formula & theory & d$_{min}$ (film–substrate) [Å] & interface dipole Δ [eV] \\
\hline
cubic aluminum(100)/orthorhombic Bi$_2$MoO$_6$(110) & r²SCAN+rVV10 & 1.78 & 0.24 \\